DFT results

Within r2SCAN+rVV10, Cr2TaTe6 (#12) is found to have an elastic constant (C46) of 3.4 GPa. Within DFT-r2SCAN, Mg2IrAu (I4/mmm) is found to have a bulk modulus of 128 GPa. Within r2SCAN+U, NiAsO2 (R-3m) is found to have a states at the Fermi level per eV per atom of its element (Ni 3d) of 0.081, a states at the Fermi level per eV per atom of its element (As 4s) of 0.14, a states at the Fermi level per eV per atom of its element (As 4p) of 0.21 and a states at the Fermi level per eV per atom of its element (O 2p) of 0.19. beta-MgAgSb (P4/nmm) was studied in HSE06 with spin–orbit coupling, where its undoped conductivity over relaxation time (300 K) equals 97 ×10¹⁸ per Ω m s, its undoped conductivity over relaxation time (600 K) equals 98 ×10¹⁸ per Ω m s and its undoped conductivity over relaxation time (900 K) equals 100 ×10¹⁸ per Ω m s. The (10-10) facet of ScRuIn (#189) (10.9 Å thick film) was studied in MS1, where its calculated band gap equals 0.00 eV. Within DFT-r2SCAN, CaAu6In (#200) is found to have a states at Fermi level with spin-orbit coupling of 0.29 per eV per atom. Co3TeO6 (R3) was studied in r2SCAN+U and HSE06, where its largest longitudinal e equals 0.45 C/m², its largest longitudinal d equals 2.1 pC/N, its largest shear d equals 4.2 pC/N, its size of hydrostatic d equals 1.6 pC/N, its largest longitudinal g equals 22.5 mV m/N and its largest thickness coupling k2 equals 0.7 %. Within DFT-HSE06, Bi2O2(SO4) (C2/c) is found to have a calculated band gap of 4.12 eV. Within MN15-L, FeCo5Al4 (P4/mmm) (at 5 GPa) is found to have a net moment of 0.51 μB/atom. Ti5NbPt2 (P-4m2) was studied in DFT-r2SCAN, where its field gradient Vzz (Nb) equals 16.8 ×10²¹ V/m², its field gradient's asymmetry (Nb) equals 0.00, its quadrupole coupling size (Nb) equals 130 MHz and its highest NQR line (Nb) equals 21.7 MHz. Within r2SCAN+rVV10 with HSE06 band edges, Pnma BaI2(001) on P-31m SrSb2O6(11-20), fit 4 is found to have a valence offset (film less substrate) of 2.59 eV and a conduction offset (film less substrate) of 1.63 eV. Within DFT-r2SCAN, Zr3Pd3Zn2Al (#38) is found to have a bulk modulus of 142 GPa.